Calculated properties

r²SCAN with independent particles and HSE06's gap, at long wavelengths predicts that Ga1 Ir1 Pt1 S2 Si1 (P21) (gap: HSE06, wavelength: 230, thickness: 500) has a long-wave refractive index by independent particles of 3.67 and a long-wave birefringence by independent particles of 0.210.
r2SCAN meta-GGA gives Bi1 Ca2 In1 O6 (P21/c) a nearest neighbours (Bi–O) of 2.10 Å, a nearest neighbours (In–O) of 2.15 Å and a nearest neighbours (Ca–O) of 2.33 Å.
r2SCAN meta-GGA predicts that Cu5 Ga2 Ti1 (P4/mmm) has a shear modulus of 40.7 GPa, a Young's modulus of 112 GPa, a Poisson ratio of 0.37, a density of 8.19 g/cm³, a hydrostatic bulk modulus of 147 GPa and a universal anisotropy index of 11.
r²SCAN+rVV10 shifted to the HSE06 gap predicts that C13H6F5NO2 (P-1) has a refractive index at long wavelengths of 1.82, an electronic permittivity of 3.31, a refractive index at 589 nm of 1.90, a birefringence at long wavelengths of 0.600, a birefringence at 589 nm of 0.726 and a Abbe number of 12.
r2SCAN meta-GGA predicts that Fe2 Ga1 (P-62m) has a magnetisation of 1.61 T and a spin polarisation at Fermi level of -20 %.
r²SCAN and r²SCAN+rVV10 predicts that Cd2 Hg1 S3 (Cc) (remark: signs depend on the cell's orientation) has a Pockels coefficient (r42) of -3.65 pm/V, a Pockels coefficient (r13) of -3.53 pm/V, a Pockels coefficient (r31) of -0.46 pm/V and a Pockels coefficient (r53) of 0.15 pm/V.
r2SCAN meta-GGA predicts that the (111) surface plane of CsCl-type MgAu (top layer a half layer of Au, then Mg) has an outer atoms move out from slab middle (Au) of -0.41 Å.
HSE06 hybrid DFT predicts that K3Tl2GaBr6 (C2/m) has a calculated least direct gap of 3.94 eV, a calculated band gap with spin-orbit coupling of 3.80 eV and a calculated least direct gap with spin-orbit coupling of 3.80 eV.
r²SCAN with HSE06 band edges gives chlorine at the oxygen position in stetindite (CeSiO4) (in the growth that favours it most) (remark: further charges may be stable) a formation energy with Fermi level in mid gap of 1.14 eV.
r²SCAN+rVV10 with HSE06 band edges gives interstitial Sb in SrMg2Sb2 (P-3m1) (in the growth that favours it most) (remark: further charges may be stable) a formation energy with Fermi level in mid gap of 2.82 eV.
r2SCAN meta-GGA predicts that Ag1 La1 Pt1 (Cmcm) has a unscreened plasma energy of free electrons of 3.97 eV, a least unscreened plasma energy over polarisations of 3.56 eV, a lowest plasmon of 11.14 eV, a sunlight absorbed by an opaque piece of 48 %, a daylight through a 10 nm film of 31 % and a width of hyperbolic range of 0.00 eV.
r²SCAN+rVV10 gives Cd1 I4 S8 Sb6 (P-1) a hole mass (at 6° from [011]) of 0.51 m_e, a hole mass (at 17° from [11−1]) of 1.3 m_e and a hole mass (at 18° from a) of 2.1 m_e.